DFT results

compound; symmetry; method; result
PuAc2K3S6; C2/m, no. 12; r²SCAN+rVV10; "3p-projected electron count per K site in the occupied bands 6.0; centroid of the occupied K 3p PDOS (E_VBM = 0) -13.83 eV; 6d-projected electron count per Ac site in the occupied bands 1.8; 5f-projected electron count per Ac site in the occupied bands 0.5; centroid of the occupied Ac 5f PDOS (E_VBM = 0) -3.03 eV; 6d-projected electron count per Pu site in the occupied bands 2.0"
WFeNdNaO6; P21, no. 4; r²SCAN+U; "5d-projected electron count per Nd site in the occupied bands 1.2; centroid of the occupied Nd 5d PDOS (E_VBM = 0) -4.46 eV; 3d-projected electron count per Fe site in the occupied bands 6.1; centroid of the occupied Fe 3d PDOS (E_VBM = 0) -3.48 eV; 5d-projected electron count per W site in the occupied bands 3.0; centroid of the occupied W 5d PDOS (E_VBM = 0) -6.00 eV"
HfZnN2; P3m1, no. 156; r2SCAN; "3d-projected electron count per Zn site in the occupied bands 9.9; centroid of the occupied Zn 3d PDOS (E_VBM = 0) -6.15 eV; 5d-projected electron count per Hf site in the occupied bands 2.0; centroid of the occupied Hf 5d PDOS (E_VBM = 0) -3.62 eV; 2p-projected electron count per N site in the occupied bands 4.4; centroid of the occupied N 2p PDOS (E_VBM = 0) -2.86 eV"
KZn(HSO4)(SO4)·2H2O; P1, no. 1; r2SCAN; "3p-projected electron count per K site in the occupied bands 6.0; centroid of the occupied K 3p PDOS (E_VBM = 0) -10.95 eV; 3d-projected electron count per Zn site in the occupied bands 10; centroid of the occupied Zn 3d PDOS (E_VBM = 0) -3.61 eV; 1s-projected electron count per H site in the occupied bands 0.4; centroid of the occupied H 1s PDOS (E_VBM = 0) -7.32 eV"
Ba3Cr2S6; R-3c; r2SCAN; "5p-projected electron count per Ba site in the occupied bands 6.0; centroid of the occupied Ba 5p PDOS (E_VBM = 0) -12.54 eV; 3d-projected electron count per Cr site in the occupied bands 4.7; centroid of the occupied Cr 3d PDOS (E_VBM = 0) -2.06 eV; 3p-projected electron count per S site in the occupied bands 5.1; centroid of the occupied S 3p PDOS (E_VBM = 0) -2.36 eV"
CsMoO2F3; Imma; r2SCAN; "5p-projected electron count per Cs site in the occupied bands 6.0; centroid of the occupied Cs 5p PDOS (E_VBM = 0) -5.26 eV; 4d-projected electron count per Mo site in the occupied bands 3.3; centroid of the occupied Mo 4d PDOS (E_VBM = 0) -3.87 eV; 2p-projected electron count per O site in the occupied bands 4.6; centroid of the occupied O 2p PDOS (E_VBM = 0) -1.74 eV"
SnU3Cs3S8; R-3m, no. 166; r²SCAN+rVV10; "5p-projected electron count per Cs site in the occupied bands 6.0; occupied Cs 5p band center relative to the Fermi level -9.77 eV; 6d-projected electron count per U site in the occupied bands 2.2; 5f-projected electron count per U site in the occupied bands 2.9; occupied U 5f band center relative to the Fermi level -0.94 eV; 5s-projected electron count per Sn site in the occupied bands 1.9"
Li3Cr2UTe6; C2/m; r²SCAN+rVV10; "3d-projected electron count per Cr site in the occupied bands 4.8; occupied Cr 3d band center relative to the Fermi level -2.60 eV; 6d-projected electron count per U site in the occupied bands 2.3; 5f-projected electron count per U site in the occupied bands 3.1; occupied U 5f band center relative to the Fermi level -0.76 eV; 5s-projected electron count per Te site in the occupied bands 1.7"